r²SCAN gives orthorhombic CuInPd2 [#59] a unit-cell volume (8 atoms) of 121.9 Å³ and a volume per atom of 15.24 Å³.
GGA-PBEsol gives Ca2ZrSnO6 [P4/mmm] a unit-cell volume of 133.9 Å³ and a number of atoms in the cell of 10.
rVV10 predicts that FeCo4Pd [P6/mmm] has a volume of the conventional unit cell (Z = 1) of 73.28 Å³ and a volume per atom of 12.21 Å³.
PBE0 gives trigonal F6GaLiPb [#163] a cell volume of 247.9 Å³ and a number of formula units Z of 2.
r2SCAN+rVV10 predicts that triclinic Ag16PdS8Se16Sn7 [#1] has a unit cell volume (Z = 1) of 1217 Å³.
r²SCAN predicts that K4OBr2 [I4/mmm] has a unit cell volume of 437.6 Å³, a number of atoms in the cell of 14 and a volume per atom of 31.26 Å³.
r²SCAN gives Heusler AlNbNi2 a unit cell volume (Z = 4) of 210.4 Å³.
SevenNet-0 (machine-learned potential) predicts that monoclinic AlGaIn2N4 [#6] has a conventional cell volume (16 atoms) of 216.4 Å³ and a volume per atom of 13.53 Å³.
r²SCAN predicts that monoclinic AgCuF5 [#15] has a volume of the conventional unit cell (28 atoms) of 369.6 Å³ and a volume per atom of 13.20 Å³.
PET-OMat-S (machine-learned potential) predicts that tetragonal HfMoPdTi [#99] has a unit cell volume (4 atoms) of 68.25 Å³.
GGA-PBEsol predicts that rhombohedral CrTi3Zr2 [#166] has a cell volume V (hexagonal axes, 18 atoms) of 314.8 Å³.
r2SCAN+D3(BJ) predicts that monoclinic Bi2Se2Te [#6] has a unit cell volume of 310.6 Å³ and a number of atoms in the cell of 10.
PBEsol+D3 predicts that Mg2C [Fm-3m] has a volume of the conventional unit cell of 160.2 Å³ and a number of atoms in the cell of 12.
GGA-PBEsol gives monoclinic AsBi2Ca4O12P [#8] a cell volume of 571.1 Å³ and a number of formula units Z of 2.
PBEsol+U predicts that rhombohedral BeCdO4Zn2 [#160] has a volume of the unit cell (hexagonal axes, Z = 3) of 260.3 Å³.
GGA-PBEsol predicts that monoclinic HfNi2Si4Zr [#6] has a unit-cell volume of 111.3 Å³, a number of formula units Z of 1 and a volume per atom of 13.91 Å³.
GGA-PBE predicts that LuPO4 [Cmcm] has a volume of the conventional unit cell (24 atoms) of 321.8 Å³ and a volume per atom of 13.41 Å³.
GGA-PBEsol predicts that monoclinic Ge2NbSi2Ta [#12] has a volume of the unit cell (12 atoms) of 182.1 Å³.
GGA-PBEsol predicts that tetragonal Pd3Pt4Si [#139] has a volume of the unit cell (Z = 2) of 231.2 Å³ and a volume per atom of 14.45 Å³.
HSE06 gives cubic HgKRbTe [#216] a unit-cell volume of 625.1 Å³ and a number of atoms in the cell of 16.
GGA-PBEsol gives trigonal HgMgTe2 [#156] a unit-cell volume of 135.8 Å³, a number of atoms in the cell of 4 and a volume per atom of 33.94 Å³.
HSE06 predicts that Heusler AlIr2Mn [#225] has a cell volume (16 atoms) of 220.4 Å³.
GGA-PBEsol predicts that orthorhombic FeMnNi3Pd2Pt [#47] has a volume of the conventional unit cell of 100.3 Å³ and a number of formula units Z of 1.
r2SCAN+U gives La2NiTiO6 [P21/c] a cell volume V of 243.6 Å³ and a number of formula units Z of 2.